Calculated properties

Hg2TeS in P3m1 | r²SCAN+rVV10 | conventional cell volume 120.3 Å³ | number of atoms in the cell 4 | volume per atom 30.07 Å³